DFT results

| compound | symmetry | theory | result |
|---|---|---|---|
| RbNaGa2Cl8 | R-3 | r2SCAN+rVV10 | mean Bader basin volume (Rb) 28.9 Å³; mean Bader basin volume (Na) 9.3 Å³; mean Bader basin volume (Ga) 10.9 Å³; mean Bader basin volume (Cl) 32.3 Å³ |
| tetragonal MgCo4Al8 intermetallic | I4/mmm | r²SCAN | mean Bader basin volume (Mg) 5.9 Å³; mean Bader basin volume (Co) 23.4 Å³; mean Bader basin volume (Al) 9.8 Å³ |
| SrSiN2 | Pna21 | r²SCAN | mean Bader basin volume (Sr) 17.1 Å³; mean Bader basin volume (Si) 3.3 Å³; mean Bader basin volume (N) 16.9 Å³ |
| Ni3Bi2 | Ibam | r²SCAN | mean Bader basin volume (Ni) 12.6 Å³; mean Bader basin volume (Bi) 30.2 Å³ |
| monoclinic Sc5Ru intermetallic | C2/m | r²SCAN | mean Bader basin volume (Sc) 19.5 Å³; mean Bader basin volume (Ru) 36.0 Å³ |
| tetragonal Mg14InSn intermetallic | P4/mmm | r²SCAN | mean Bader basin volume (Mg) 17.5 Å³; mean Bader basin volume (In) 58.4 Å³; mean Bader basin volume (Sn) 56.1 Å³ |
| Pt6Zn5Si | Immm | r²SCAN | mean Bader basin volume (Pt) 18.2 Å³; mean Bader basin volume (Zn) 10.3 Å³; mean Bader basin volume (Si) 8.8 Å³ |
| tetragonal Ca3Mg4 intermetallic | I4/mmm | r²SCAN | mean Bader basin volume (Ca) 20.4 Å³; mean Bader basin volume (Mg) 37.6 Å³ |
| ZrCl4 | Pca21 | r2SCAN+rVV10 | mean Bader basin volume (Zr) 12.0 Å³; mean Bader basin volume (Cl) 30.8 Å³ |
| tetragonal Mg2IrAu intermetallic | P4/mmm | r²SCAN | mean Bader basin volume (Mg) 5.1 Å³; mean Bader basin volume (Ir) 26.8 Å³; mean Bader basin volume (Au) 26.5 Å³ |
| HfZr5 | P-62m | r²SCAN | mean Bader basin volume (Hf) 27.6 Å³; mean Bader basin volume (Zr) 22.4 Å³ |
| cubic indium rhodium telluride (InRh4Te8) | F-43m | r2SCAN+rVV10 | mean Bader basin volume (In) 25.7 Å³; mean Bader basin volume (Rh) 18.0 Å³; mean Bader basin volume (Te) 32.9 Å³ |
| V4AlC3 MAX phase | - | r²SCAN | mean Bader basin volume (V) 8.8 Å³; mean Bader basin volume (Al) 16.9 Å³; mean Bader basin volume (C) 10.4 Å³ |
| orthorhombic TaW3 intermetallic | Immm | r²SCAN | mean Bader basin volume (Ta) 14.1 Å³; mean Bader basin volume (W) 17.1 Å³ |
| C8H2ClIN2S2Se2 | Pc | r2SCAN+rVV10 | mean Bader basin volume (C) 9.7 Å³; mean Bader basin volume (H) 6.5 Å³; mean Bader basin volume (N) 16.3 Å³; mean Bader basin volume (Se) 27.9 Å³; mean Bader basin volume (S) 23.9 Å³; mean Bader basin volume (I) 39.5 Å³ |
| tetragonal Sr2Ag4ZnIn3 intermetallic | P-4m2 | r²SCAN | mean Bader basin volume (Sr) 21.0 Å³; mean Bader basin volume (Ag) 26.2 Å³; mean Bader basin volume (Zn) 20.4 Å³; mean Bader basin volume (In) 26.3 Å³ |
| monoclinic Cu8GaAl2 intermetallic | C2/m | r²SCAN | mean Bader basin volume (Cu) 13.3 Å³; mean Bader basin volume (Ga) 12.8 Å³; mean Bader basin volume (Al) 7.6 Å³ |
| monoclinic hafnium niobium sulfide (HfNbS4) | P2/m | r2SCAN+rVV10 | mean Bader basin volume (Hf) 11.9 Å³; mean Bader basin volume (Nb) 12.3 Å³; mean Bader basin volume (S) 25.9 Å³ |
| SrCaIrGa | R3m | r2SCAN+rVV10 | mean Bader basin volume (Sr) 30.2 Å³; mean Bader basin volume (Ca) 30.0 Å³; mean Bader basin volume (Ir) 39.0 Å³; mean Bader basin volume (Ga) 21.4 Å³ |
| cubic iron silicide (Fe5Si3) | Im-3m | r²SCAN | mean Bader basin volume (Fe) 10.4 Å³; mean Bader basin volume (Si) 10.3 Å³ |
| rhombohedral cesium rubidium cadmium arsenide (Cs2Rb2CdAs2) | R-3m | r2SCAN+rVV10 | mean Bader basin volume (Cs) 43.9 Å³; mean Bader basin volume (Rb) 34.6 Å³; mean Bader basin volume (Cd) 39.9 Å³; mean Bader basin volume (As) 51.7 Å³ |
| orthorhombic calcium copper germanide (Ca2CuGe3) | Fmmm | r²SCAN | mean Bader basin volume (Ca) 14.5 Å³; mean Bader basin volume (Cu) 19.7 Å³; mean Bader basin volume (Ge) 26.7 Å³ |
| orthorhombic K2TiPoS2 | Cmcm | r2SCAN+rVV10 | mean Bader basin volume (K) 21.9 Å³; mean Bader basin volume (Ti) 10.4 Å³; mean Bader basin volume (Po) 56.0 Å³; mean Bader basin volume (S) 31.2 Å³ |
| ScMg2HfPd4 | R-3m | r²SCAN | mean Bader basin volume (Sc) 10.7 Å³; mean Bader basin volume (Mg) 5.7 Å³; mean Bader basin volume (Hf) 13.7 Å³; mean Bader basin volume (Pd) 25.0 Å³ |
| orthorhombic CaIrIn2 intermetallic | Pnma | r²SCAN | mean Bader basin volume (Ca) 14.3 Å³; mean Bader basin volume (Ir) 27.9 Å³; mean Bader basin volume (In) 23.8 Å³ |
| tetragonal TaAs (tantalum arsenide) | I4_1md | r²SCAN | mean Bader basin volume (Ta) 15.1 Å³; mean Bader basin volume (As) 19.6 Å³ |
| CsRbCdI4 | P21/m | r2SCAN+rVV10 | mean Bader basin volume (Cs) 41.7 Å³; mean Bader basin volume (Rb) 30.7 Å³; mean Bader basin volume (Cd) 22.2 Å³; mean Bader basin volume (I) 56.4 Å³ |
| monoclinic La2Au2Zn3 intermetallic | C2/m | r²SCAN | mean Bader basin volume (La) 22.5 Å³; mean Bader basin volume (Au) 27.1 Å³; mean Bader basin volume (Zn) 17.9 Å³ |
| orthorhombic PuNi intermetallic | Cmcm | r²SCAN | mean Bader basin volume (Pu) 22.5 Å³; mean Bader basin volume (Ni) 16.8 Å³ |
| monoclinic sodium barium fluoride (NaBa4F10) | C2/m | r²SCAN | mean Bader basin volume (Na) 8.3 Å³; mean Bader basin volume (Ba) 24.3 Å³; mean Bader basin volume (F) 16.6 Å³ |
| orthorhombic Sr2Au3Sn5 intermetallic | Ibam | r²SCAN | mean Bader basin volume (Sr) 21.0 Å³; mean Bader basin volume (Au) 29.2 Å³; mean Bader basin volume (Sn) 26.7 Å³ |
| CoIr2Zn | R3m | r²SCAN | mean Bader basin volume (Co) 10.2 Å³; mean Bader basin volume (Ir) 16.2 Å³; mean Bader basin volume (Zn) 10.8 Å³ |